Within DFT-r2SCAN, GaCuBa2S4 (#11) (for T = 300 K) is found to have a frequency at which the normalised accumulated lattice thermal conductivity for 100 nm crystallites reaches 50% of 50 1/cm and a frequency at which the normalised accumulated lattice thermal conductivity for 100 nm crystallites reaches 90% of 169 1/cm.

Within r2SCAN+U, SrMn3(PO4)3 (Imma) (at 300 K) is found to have a frequency at which the normalised accumulated lattice thermal conductivity for 100 nm crystallites reaches 50% of 73 1/cm and a frequency at which the normalised accumulated lattice thermal conductivity for 100 nm crystallites reaches 90% of 320 1/cm.

VHfO4 (#12) (for T = 600 K) was studied in r2SCAN+U, where its frequency at which the normalised accumulated lattice thermal conductivity for 100 nm crystallites reaches 50% equals 69 1/cm and its frequency at which the normalised accumulated lattice thermal conductivity for 100 nm crystallites reaches 90% equals 414 1/cm.

Within r2SCAN+U, Ni2Hg2OF6 (#227) (for T = 600 K) is found to have a frequency at which the normalised accumulated lattice thermal conductivity for 100 nm crystallites reaches 50% of 46 1/cm and a frequency at which the normalised accumulated lattice thermal conductivity for 100 nm crystallites reaches 90% of 302 1/cm.

Within r2SCAN+rVV10, cesium bromodiiodide (#62) (for T = 300 K) is found to have a frequency at which the normalised accumulated lattice thermal conductivity for 100 nm crystallites reaches 50% of 21 1/cm and a frequency at which the normalised accumulated lattice thermal conductivity for 100 nm crystallites reaches 90% of 52 1/cm.

Within DFT-r2SCAN, Ba2Sb2O7 (#74) (for T = 600 K) is found to have a frequency at which the normalised accumulated lattice thermal conductivity for 100 nm crystallites reaches 50% of 80 1/cm and a frequency at which the normalised accumulated lattice thermal conductivity for 100 nm crystallites reaches 90% of 352 1/cm.

Within DFT-r2SCAN, ilmenite-type LiAsO3 (R-3) (at 600 K) is found to have a frequency at which the normalised accumulated lattice thermal conductivity for 100 nm crystallites reaches 50% of 112 1/cm and a frequency at which the normalised accumulated lattice thermal conductivity for 100 nm crystallites reaches 90% of 237 1/cm.

HgMg3Te4 (#215) (for T = 300 K) was studied in r2SCAN+rVV10, where its frequency at which the normalised accumulated lattice thermal conductivity for 100 nm crystallites reaches 50% equals 48 1/cm and its frequency at which the normalised accumulated lattice thermal conductivity for 100 nm crystallites reaches 90% equals 86 1/cm.

FeSeS (Pmn21) (at 600 K) was studied in DFT-r2SCAN, where its frequency at which the normalised accumulated lattice thermal conductivity for 100 nm crystallites reaches 50% equals 134 1/cm and its frequency at which the normalised accumulated lattice thermal conductivity for 100 nm crystallites reaches 90% equals 255 1/cm.

Within DFT-r2SCAN, CaGeSeO6 (#163) (for T = 300 K) is found to have a frequency at which the normalised accumulated lattice thermal conductivity for 100 nm crystallites reaches 50% of 113 1/cm and a frequency at which the normalised accumulated lattice thermal conductivity for 100 nm crystallites reaches 90% of 253 1/cm.

Within DFT-r2SCAN, SnEuF7 (#4) (for T = 300 K) is found to have a frequency at which the normalised accumulated lattice thermal conductivity for 100 nm crystallites reaches 50% of 74 1/cm and a frequency at which the normalised accumulated lattice thermal conductivity for 100 nm crystallites reaches 90% of 409 1/cm.

Within r2SCAN+rVV10, GaBiSr2S5 (#36) (for T = 600 K) is found to have a frequency at which the normalised accumulated lattice thermal conductivity for 100 nm crystallites reaches 50% of 43 1/cm and a frequency at which the normalised accumulated lattice thermal conductivity for 100 nm crystallites reaches 90% of 145 1/cm.